Compound	Space group	Functional	Result
radium magnesium arsenide RaMg2As2	P-3m1, No. 164	r2SCAN+rVV10	E above hull 0.0 meV/atom; cohesion energy 3.37 eV/atom; D_calc 5.06 g/cc; ΔHf (incl. SOC) -1.084 eV/atom
lithium gallium rhodium oxide Li4GaRh3O8	R-3m, No. 166	r2SCAN	E above hull 2 meV/atom; cohesion energy 4.63 eV/atom; D_calc 5.99 g/cc